According to WC, AuO2Y [R-3m, no. 166] has an energy of formation of -2.27 eV per atom.
According to r²SCAN, K2O6P2Sr [C2/m, no. 12] has a mean phonon frequency (K) of 118 cm-1, a mean phonon frequency (Sr) of 149 cm-1, a mean phonon frequency (P) of 601 cm-1 and a mean phonon frequency (O) of 449 cm-1.
At the r²SCAN+SOC level, a neutral N interstitial in MoIr6Rh [P-6m2] (24-atom cell, from the pure elements) (remark: doubtful: it includes the strain energy of another functional's geometry) shows a defect formation energy of 2.52 eV.
At the HSE level, the (110) face of AgGaZn [I4mm, no. 107] (12.2 Å film) shows a work function of 4.25 eV.
According to HSE, Ag2ZnSiS4 [I-4] has a volume of 21.1 Å³ per atom.
At the r²SCAN+rVV10 level, ClGaHg [P3m1, no. 156] (remark: without LO-TO splitting) shows a top optical phonon of 141 cm⁻¹.
According to HSE, Bi on Si's site next to interstitial C in diamond cubic Si [Fd-3m] (remark: the host may rearrange around Bi_Si–C_i(0)) has a transition level above valence band (+1/0) of 0.63 eV and a transition level below conduction band (+1/0) of 0.52 eV.
According to HSE, Hf15SiO32 [P1] has a theoretical band gap of 5.80 eV.
At the r²SCAN level, Mo3NZn2 [P4_132, no. 213] shows a theoretical band gap of 0.00 eV.
According to r²SCAN, Co3Ti4W [P4/mmm, no. 123] has an interband ε2 (0.5 eV) of 58, an interband ε2 (0.75 eV) of 41, an interband ε2 (1 eV) of 29, an interband ε2 (1.25 eV) of 26, an interband ε2 (1.5 eV) of 24 and an interband ε2 (2 eV) of 21.
According to GGA-PBEsol, LiBaAgVSe4 [I-4] has a density of states within about 0.2 eV of the Fermi level of 0.431 states/eV per atom, a spin polarisation near the Fermi level of 99.93 %, a shear modulus (Hill average) of 13.12 GPa, a Young's modulus (Hill average) of 35.56 GPa, an elastic constant C11 of 65.14 GPa and an elastic constant C12 of 43.06 GPa.
According to r²SCAN, AsB3O6 [C2/c, no. 15] has a nearest neighbours (B–O) of 1.34 Å and a nearest neighbours (As–O) of 1.79 Å.
According to r²SCAN+rVV10 with HSE06 band edges, tin dioxide (110) grown on Cu2CdSnTe4(101) has a valence offset (film less substrate) of -2.95 eV and a conduction offset (film less substrate) of -0.613 eV.
According to r²SCAN with HSE06 band edges, a Bi-site vacancy in BiO6VZn2 [P-1, no. 2] has a zero phonon line (electron capture at charge -2) of 1.99 eV, a relaxation energy (electron capture at charge -2) of 1.12 eV, a mean phonon energy (electron capture at charge -2) of 36 meV, a lower bound on the Huang Rhys factor (electron capture at charge -2) of 31.3, a classical barrier to nonradiative capture (electron capture at charge -2) of 0.17 eV and an emission peak if radiative (electron capture at charge -2) of 0.87 eV.
According to r²SCAN, Cu2Au4Zn3 [C2/m] has a states at the Fermi level of 0.27 per eV per atom.
According to HSE, ordered Rb0.5K1.5O [P-4m2, no. 115] has a theoretical band gap of 2.92 eV.
According to r²SCAN, the (110) face of AlNbO6Ti [P4_2nm, no. 102] (terminated by 3 O over Al2Ti2Nb2O6, from the bulk band edges) has a surface electron affinity of 5.22 eV.
According to r²SCAN, for the best-conducting or the mean polarisation, B4HgMg4Si [P-6m2, no. 187] (remark: above a zero of ε1 at 5.07 eV that is too damped to count) has an energy of the lowest plasmon for the best-conducting or the mean polarisation of 16.04 eV.
According to Boltzmann equation in PET-MAD, on a structure that the potential relaxed and DFT didn't, Cs2Mg3Te4 [Ibam, no. 72] (temperature: 300) has a mean lattice thermal conductivity at 300 K by the Boltzmann equation in a learned potential of 0.61 W/(m K), a lattice thermal conductivity in its best direction at 300 K by the Boltzmann equation in a learned potential of 0.76 W/(m K), a lattice thermal conductivity in its worst direction at 300 K by the Boltzmann equation in a learned potential of 0.42 W/(m K), a ratio of the best direction's lattice thermal conductivity to the worst's at 300 K by the Boltzmann equation in a learned potential of 1.84, a mean lattice thermal conductivity with one isotope of each element at 300 K by the Boltzmann equation in a learned potential of 0.63 W/(m K) and a mean width of the phonons, as a share of their frequency, at 300 K by the Boltzmann equation in a learned potential of 2.72 %.
At the a dielectric-dependent hybrid+SOC level, the interface of yttrium scandate with LaAl0.25Sc0.75O3 on a (001) PbTiO3 substrate (remark: this method failed a lab check: barrier for electrons) shows an electron barrier from the first layer into the second of -0.377 eV.
At the r²SCAN+rVV10 level, PS4Sc [P-1, no. 2] shows a nearest neighbours (P–S) of 2.01 Å and a nearest neighbours (Sc–S) of 2.55 Å.
According to r²SCAN, EuGe3Ir [I4mm, no. 107] has an elastic constant (C11) of 176 GPa, an elastic constant (C12) of 51.6 GPa, an elastic constant (C13) of 72.2 GPa, an elastic constant (C33) of 175 GPa, an elastic constant (C44) of 43.1 GPa and an elastic constant (C66) of 45.4 GPa.
At the SCAN+rVV10 level, IrRh2Zn [I-4m2, no. 119] shows a theoretical band gap of 0.00 eV.
According to r²SCAN+U shifted to the HSE06 gap, K2NaUBr8 [P2/m] has a theoretical onset above band gap of 0.07 eV, an onset of direct absorption at 10 per μm of 3.05 eV, a direct absorption at 589 nm of 7.5 per μm and an efficiency of an ideal solar cell 0.5 μm thick by direct absorption of 24.0 %.